| Crystal | Space group | Method | Remark | Result |
|---|---|---|---|---|
| As1 Ga3 N2 P1 Sb1 | Cm, monoclinic | PBEsol | - | unit cell volume (16 atoms) 285.2 Å³ |
| Ba1 Cl6 Cs1 Y1 | P-31c, trigonal | r2SCAN+rVV10 | - | unit cell volume (Z = 2) 674.1 Å³ |
| indium(III) telluride | P2$_1$/m, monoclinic | r2SCAN | - | cell volume (Z = 2) 358.5 Å³ |
| H1 Ho1 Se1 | P-6m2, hexagonal | PBEsol | not the ground state | unit cell volume (3 atoms) 47.28 Å³ |
| Mg1 O4 Zn3 | Pmm2, orthorhombic | PBEsol+U | - | conventional cell volume (8 atoms) 94.95 Å³ |
| Pt1 Ta2 | I4/mcm, tetragonal | MS-PBEl | - | unit cell volume (12 atoms) 207.8 Å³ |
| As2 Cs1 Te4 | P1, triclinic | r2SCAN+rVV10 | - | unit-cell volume (Z = 2) 525.0 Å³ |
| Mg1 Ti2 Zr3 | P4/mmm, tetragonal | r2SCAN | - | unit-cell volume (Z = 1) 127.6 Å³ |
| Cs4 Cu2 O3 | Imm2, orthorhombic | PBEsol | - | cell volume V 488.9 Å³; number of atoms in the cell 18 |
| Au1 Bi1 Se2 | R-3m, rhombohedral | r2SCAN+rVV10 | - | unit cell volume (hexagonal axes, Z = 3) 379.8 Å³ |
| Cd1 Hg2 S2 Se1 | Cmc2$_1$, orthorhombic | PBEsol | - | conventional cell volume (Z = 4) 633.6 Å³ |
| α-Ta2C | P-3m1 | rev-vdW-DF2 | - | unit-cell volume 41.22 Å³; number of atoms in the cell 3 |
| Mg2 Na1 O10 V3 | P-1, triclinic | r2SCAN | - | unit cell volume (32 atoms) 401.0 Å³ |
| Nb1 Pd1 Pt1 Ru1 | Pmmm, orthorhombic | PET-MAD-S 1.6 (machine-learned potential) | - | unit cell volume (4 atoms) 60.24 Å³; volume per atom 15.06 Å³ |
| Au9 Na2 Zn8 | R-3m, rhombohedral | r2SCAN | - | unit cell volume (hexagonal axes, Z = 3) 1012 Å³ |
| Na1 O6 Sc1 Ti2 | P4/mmm, tetragonal | vdW-DF-C09 | - | unit cell volume 110.2 Å³; number of formula units Z 1; volume per atom 11.02 Å³ |
| As2 P1 Y3 | C2/m, monoclinic | PET-OMAD-S (machine-learned potential) | - | unit-cell volume 278.3 Å³; number of formula units Z 2 |
| Cs2 Hf1 S4 Zn1 | Fddd, orthorhombic | PBE | - | conventional cell volume (64 atoms) 2214 Å³ |
| SrCaSn | Pnma | r2SCAN | - | unit cell volume 420.0 Å³; number of atoms in the cell 12 |
| Ge2C3 | R-3m | rVV10 | - | conventional cell volume (hexagonal axes, Z = 6) 348.1 Å³ |
| Cd1 S3 Zn2 | Cc, monoclinic | Stillinger-Weber (force field) | - | volume of the conventional unit cell (24 atoms) 512.7 Å³ |
| Be1 Fe2 V1 | Fm-3m, cubic | SevenNet-0 (machine-learned potential) | - | conventional cell volume 166.4 Å³; number of atoms in the cell 16; volume per atom 10.40 Å³ |
| Cu2 Pd1 Si1 | I4/mmm, tetragonal | r2SCAN | - | cell volume 100.3 Å³; number of formula units Z 2 |
| ZnZrN2 | Ima2 | PET-MAD-S 1.6 (machine-learned potential) | - | conventional cell volume 285.2 Å³; number of atoms in the cell 16; volume per atom 17.83 Å³ |
| Mo2 Nb1 W1 | Cmmm, orthorhombic | PBE | - | volume of the unit cell 131.0 Å³; number of atoms in the cell 8 |
| Au2 Bi1 In1 | P-6m2, hexagonal | PBEsol | - | cell volume V 94.25 Å³; number of formula units Z 1 |
| Hf2 N2 S1 | Immm, orthorhombic | HSE06 | - | unit cell volume 163.8 Å³; number of atoms in the cell 10; volume per atom 16.38 Å³ |
| As2 Ba1 Mn1 Nb1 | I-4m2, tetragonal | SevenNet-0 (machine-learned potential) | - | unit cell volume (Z = 2) 229.0 Å³; volume per atom 22.90 Å³ |
| Fe3CoB4 | Cm | PBEsol | - | conventional cell volume (16 atoms) 122.4 Å³ |
| Co1 I3 | C2/m, monoclinic | LDA | - | unit-cell volume 453.1 Å³; number of formula units Z 4; volume per atom 28.32 Å³ |
| Be2 F6 Mn1 | C2/c, monoclinic | r2SCAN+U+rVV10 | - | cell volume (Z = 4) 418.0 Å³ |
| potassium hydride | Fm-3m, cubic | PBEsol+D3 | - | cell volume V (Z = 4) 172.7 Å³; volume per atom 21.58 Å³ |